Simulation summary

ordered MgGe$_{0.5}$Si$_{0.5}$N$_2$ in Pmn2$_1$, substitutional manganese impurity at the magnesium site | r2SCAN with HSE06 band edges | ZPL energy for electron capture by the +1 charge state: 2.63 eV | relaxation energy for electron capture in charge state +1: 0.67 eV | ⟨ħω⟩ (e⁻ capture, initial q = +1): 82 meV | Huang–Rhys factor (lower bound) for electron capture in the +1 charge state: 8.2 | luminescence band maximum for radiative capture of an electron by the defect with charge +1: 1.95 eV
AmP$_7$ in P2$_1$/c | DFT-r2SCAN | formation energy relative to the convex hull: 0.0 meV per atom | E$_{coh}$ per atom: 3.65 eV atom⁻¹ | density: 4.72 g/cm^3 | ΔH$_f$ (incl. SOC): -0.396 eV atom⁻¹
Sc$_3$Te$_4$ in R3m | r2SCAN+rVV10 | bulk modulus B: 34 GPa
Ba$_2$GeAs$_2$ in P2$_1$/c, substitutional nitrogen impurity at the arsenic site, lattice site 4e (0.24, 0.6, 0.66), growth environment where the defect forms most readily | r2SCAN+rVV10 with HSE06 band edges | charge-state +1 formation energy (E$_F$ at the VB maximum): 2.52 eV | charge-state 0 formation energy (E$_F$ at the VB maximum): 1.52 eV | charge-state -1 formation energy (E$_F$ at the VB maximum): 2.61 eV | charge-state -2 formation energy (E$_F$ at the VB maximum): 3.53 eV
GaB$_4$AsSb$_4$ in R3m | DFT-PBEsol | direction-averaged hole mass m$_h$ (harmonic mean): 0.210 m0
K$_2$PtAs in Cmcm | DFT-r2SCAN | r.m.s. velocity on the Fermi surface: 4.03 10⁵ m/s | a-axis plasma energy ħω_p: 0.49 eV | ħω_p,b: 0.89 eV | Drude plasma frequency for E ∥ c: 3.55 eV
PdRhTe in P2$_1$/m | DFT-r2SCAN | Pd 4d partial density of states at the Fermi level per eV per Pd atom: 0.26 | Rh 4d partial density of states at the Fermi level per eV per Rh atom: 0.94 | Te 5s partial density of states at the Fermi level per eV per Te atom: 0.050 | Te 5p partial density of states at the Fermi level per eV per Te atom: 0.44
Y$_2$TaPt$_4$Ga$_3$ in P$\bar{4}$m2 | DFT-r2SCAN | enthalpy of formation: -0.96 eV atom⁻¹
LaHfPt2Al in I-4m2 | DFT-r2SCAN | imaginary part of the interband dielectric function at 3 eV: 8.7 | imaginary part of the interband dielectric function at 5 eV: 7.7
CaO2 in I4/mmm | DFT-r2SCAN | optical dielectric constant calculated with r2SCAN: 3.23
HfV$_2$O$_6$ in Pbcn, double counting: following, bands: pbesol, kelvin: 600 | PBEsol+DMFT at 600 K | smaller of the magnetic-ion shares of the valence and conduction band edge states in DMFT, taken as 0 when no gap exists or a wide band sets it: 0.00 %
NaCaSb in P-62m | r2SCAN+rVV10 | Na–Sb nearest-neighbor distance: 3.04 Å | Ca–Sb nearest-neighbor distance: 3.31 Å
cobalt(III) phosphate (CoPO$_4$) in Pnma | r2SCAN+U | formation energy relative to the convex hull: 53 meV per atom | density: 3.82 g/cm^3
ScMn$_2$Al in P4mm | DFT-r2SCAN | real part of the dielectric function at 633 nm: -2.1 | imaginary dielectric function ε$_2$(633 nm): 25
RbOH in Cmc21 | DFT-r2SCAN | α$_e$: 3.64 | E$_b$ (electron polaron): 137 meV | electron effective mass including polaronic renormalisation: 0.93 m0 | hole Fröhlich coupling constant: 10.6 | mean polar LO phonon energy: 36 meV
Y$_6$Ge$_2$SiSe$_3$ in C2/m | r2SCAN+rVV10 | elastic constant C$_{11}$: 163 GPa | elastic constant C$_{12}$: 27.0 GPa | elastic constant C$_{13}$: 27.7 GPa | elastic constant C$_{22}$: 129 GPa | elastic constant C$_{23}$: 60.2 GPa | elastic constant C$_{33}$: 130 GPa
ScCu$_2$Zn$_2$ in P2$_1$/m | DFT-r2SCAN | calculated band gap: 0.00 eV
Rb2Pa(IO3)6 in R-3 | DFT-r2SCAN | m(Pa): 0.80 μB
Sc$_3$RhInGa$_2$Ge$_2$ in Amm2 | DFT-r2SCAN | magnitude of the Ge quadrupole coupling constant: 38.4 MHz | highest ν$_{NQR}$(Ge): 6.39 MHz
YMg6Ni6 in Immm | DFT-r2SCAN | electronic DOS at the Fermi energy: 0.49 per eV per atom
Ca2MnWO6 in R3, rhombohedral | r2SCAN+U | mean Ca Bader volume: 11.9 Å3 | mean Mn Bader volume: 9.7 Å3 | mean W Bader volume: 8.5 Å3 | mean O Bader volume: 13.6 Å3
K2NiF4-type Ca2SiO4 in I4/mmm | an optimally tuned hybrid (PBE-based) | calculated direct–fundamental bandgap difference (optimally tuned hybrid functional): 0.83 eV | tuned short-range Fock exchange fraction α: 30.7 % | Wannier function spread (tuning orbital): 1.03 Å²
Sr$_2$CuNSe in P4/mmm | DFT-r2SCAN | Cu–N nearest-neighbor distance: 1.89 Å | Sr–N nearest-neighbor distance: 2.65 Å | Sr–Se nearest-neighbor distance: 3.25 Å
P2OSeS in P1, on the lattice of As2OSeS | DFT-PBEsol | minimum optical phonon frequency ω$_{min}$ at the Γ point (imaginary modes negative): 35.83 cm-1